Simulation summary

Cu(001)/rutile-structured MgF2(110) stack | r2SCAN+rVV10 (remark: this method failed a lab check: a work of adhesion's change between two substrates) | work of interfacial separation per unit area 0.58 J/m^2 | work of adhesion (capped at twice the metal surface energy) 0.58 J/m^2 | wetting angle θ 136 °
PbBr2(100)/Rb2PtCl6(110) junction | r2SCAN+rVV10 | interface separation energy 0.33 J/m^2 | shortest nearest-neighbour distance across the interface 3.14 Å | interfacial dipole 0.83 eV
MgTi2O5(001)/SnO2(101) junction | r2SCAN+rVV10 | interface separation energy 1.76 J/m^2 | shortest nearest-neighbour distance across the interface 1.96 Å | interfacial dipole -0.887 eV
CdCN2(01-12)/Cu2ZnSnS4(100) junction | r2SCAN+rVV10 | interface separation energy 0.34 J/m^2 | shortest nearest-neighbour distance across the interface 1.79 Å | interfacial dipole -1.06 eV
FePt(101)/Ir(111) junction | r2SCAN+rVV10 | interface separation energy 4.95 J/m^2 | shortest nearest-neighbour distance across the interface 2.67 Å | V_CPD -0.84 eV
W2C(010)/Bi(0001) junction | r2SCAN+rVV10 | interface separation energy 1.97 J/m^2 | shortest nearest-neighbour distance across the interface 2.53 Å | V_CPD 0.68 eV
GeSb2Te4(0001)/BaF2(111) junction | r2SCAN+rVV10 | interface separation energy 0.300 J/m^2 | shortest nearest-neighbour distance across the interface 3.50 Å | interfacial dipole 0.0586 eV
hexagonal NbN(10-12)/CaSe(100) junction | r2SCAN+rVV10 (remark: this method failed a lab check: work of separation) | interface separation energy 1.75 J/m^2
Co(0001)/Al-terminated 211 MAX-structured V2AlC(0001) stack | r2SCAN+rVV10 (remark: this method failed its lab check) | work of interfacial separation per unit area 3.95 J/m^2 | work of adhesion (capped at twice the metal surface energy) 3.95 J/m^2 | wetting angle θ 57 °
Au(111)/ScAlO3(110) junction | r2SCAN+rVV10 (remark: this method failed a lab check: work of separation) | interface separation energy 0.777 J/m^2
ZrMo2(100)/MgSe(100) junction | r2SCAN+rVV10 (remark: this method failed a lab check: work of separation) | interface separation energy 2.13 J/m^2
TiC(100)/rhombohedral CuAlO2(11-20) junction | r2SCAN+rVV10 (remark: this method failed a lab check: work of separation) | interface separation energy 1.03 J/m^2
Fm-3m Ni(110) on P21/c La2SiO5(100) | r2SCAN+rVV10 (remark: this method failed a lab check: work of separation) | interface separation energy 1.56 J/m^2
Pnma Ni2Si(100) on R-3m BaSiF6(10-10) | r2SCAN+rVV10 (remark: this method failed a lab check: work of separation) | interface separation energy 0.472 J/m^2
Zr3O(10-11)/Nb3Te4(10-10) junction | r2SCAN+rVV10 | interface separation energy 1.89 J/m^2 | shortest nearest-neighbour distance across the interface 2.14 Å | V_CPD -1.73 eV
C2/m NbSb2(20-1) on R-3m Pt2Te3(0001) | r2SCAN+rVV10 | interface separation energy 0.42 J/m^2 | shortest nearest-neighbour distance across the interface 3.26 Å | V_CPD 0.21 eV
BaTe2(112)/rhombohedral BaTiO3(11-20) junction | r2SCAN+rVV10 | interface separation energy 0.97 J/m^2 | shortest nearest-neighbour distance across the interface 2.49 Å | interfacial dipole 0.03 eV
Fm-3m CaF2(111) on Pnma BaCO3(100) | r2SCAN+rVV10 | interface separation energy 0.607 J/m^2 | shortest nearest-neighbour distance across the interface 2.36 Å | interfacial dipole 0.355 eV
Pnma YCuS2(100) on Fm-3m BaO(100) | r2SCAN+rVV10 | interface separation energy 0.683 J/m^2 | shortest nearest-neighbour distance across the interface 2.05 Å | interfacial dipole 2.27 eV
K2HgO2(110)/K3AuO(110) junction | r2SCAN+rVV10 | interface separation energy 0.341 J/m^2 | shortest nearest-neighbour distance across the interface 2.59 Å | interfacial dipole 0.987 eV
Mg(0001)/MgSiN2(100) junction | r2SCAN+rVV10 (remark: this method failed a lab check: work of separation) | interface separation energy 1.45 J/m^2
P6/mmm NbAu2(11-20) on P4/nmm BaHfN2(001) | r2SCAN+rVV10 (remark: this method failed a lab check: work of separation) | interface separation energy 1.65 J/m^2
fcc Co(100)/Pd3Te2(010) junction | r2SCAN+rVV10 | interface separation energy 2.45 J/m^2 | shortest nearest-neighbour distance across the interface 2.49 Å | V_CPD -0.26 eV
KAs(001)/CsN3(101) junction | r2SCAN+rVV10 | interface separation energy 0.307 J/m^2 | shortest nearest-neighbour distance across the interface 2.71 Å | interfacial dipole 0.442 eV